First-principles data

trigonal Cs3Sb2Cl9 (P321, #150) by rVV10 → volume of the unit cell 452.1 Å³, number of atoms in the cell 14, volume per atom 32.29 Å³
Ba3Sr2Al9 (R3m, #160) by DFT-PBE → unit cell volume (hexagonal axes) 1139 Å³, number of formula units Z 3
Cd2Ge2PAs3 (C2, #5) by DFT-PBEsol → unit cell volume 388.7 Å³, number of formula units Z 2
MgIn2SeSTe2 (P1, #1) by DFT-HSE06 → cell volume V (7 atoms) 222.9 Å³
Ba2TmCu3O6 (P4/mmm, #123) by r2SCAN+U → unit cell volume 174.4 Å³, number of formula units Z 1, volume per atom 14.53 Å³
AuSn8Sb (C222, #21) by DFT-PBE → cell volume V (20 atoms) 566.6 Å³, volume per atom 28.33 Å³
Sr2ScPt4Si3 (P-4m2, #115) by DFT-r2SCAN → volume of the conventional unit cell 192.6 Å³, number of formula units Z 1
Li2AuCuCd4 (R3m, #160) by PET-OMAD-S (machine-learned potential) → unit-cell volume (hexagonal axes) 404.5 Å³, number of atoms in the cell 24
Rb2Au2HfS4 (C222, #21) by DFT-PBEsol → unit cell volume (18 atoms) 464.4 Å³
LiTlCl4 (C2/m, #12) by rev-vdW-DF2 → conventional cell volume 287.9 Å³, number of atoms in the cell 12, volume per atom 23.99 Å³
SnGeS3 (P-31m, #162) by rev-vdW-DF2 → volume of the conventional unit cell 230.2 Å³, number of atoms in the cell 10
NbMo3S4Se4 (Cm, #8) by r2SCAN+D3(BJ) → cell volume V 466.8 Å³, number of atoms in the cell 24, volume per atom 19.45 Å³
Li2Al2W3TeO16 (P1, #1) by DFT-r2SCAN → unit cell volume (24 atoms) 245.5 Å³, volume per atom 10.23 Å³
ZnSiN2 (P3m1, #156) by PBE+D3(BJ) → unit cell volume 42.10 Å³, number of formula units Z 1, volume per atom 10.53 Å³
C18H8Ag3N3O3 (C2/c, #15) by r2SCAN+rVV10 → conventional cell volume 1697 Å³, number of formula units Z 4, volume per atom 12.12 Å³
LiCaCd (Imma, #74) by DFT-PBEsol → unit cell volume 290.3 Å³, number of atoms in the cell 12
TeOBr2I2 (C2/m, #12) by r2SCAN+rVV10 → unit-cell volume 359.8 Å³, number of formula units Z 2
InCrMo2O6 (R3, #146) by r2SCANh → cell volume (hexagonal axes) 339.0 Å³, number of formula units Z 3
SrAgSCl (R-3m, #166) by r2SCAN+rVV10 → unit cell volume (hexagonal axes) 596.2 Å³, number of atoms in the cell 24, volume per atom 24.84 Å³
SbSeCl (C2/m, #12) by r2SCAN+D4 → unit cell volume 336.4 Å³, number of formula units Z 4
RbK5As2 (P3m1, #156) by DFT-PBEsol → volume of the conventional unit cell (8 atoms) 299.1 Å³
MnIrCoGe (F-43m, #216) by optB88-vdW → unit cell volume (Z = 4) 211.3 Å³, volume per atom 13.20 Å³
Ca2MnMoO6 (R-3, #148) by r2SCAN+U → conventional cell volume (hexagonal axes) 694.8 Å³, number of formula units Z 6, volume per atom 11.58 Å³
K3SbS4 (Cmc21) by DFT-r2SCAN → cell volume V (32 atoms) 942.4 Å³, volume per atom 29.45 Å³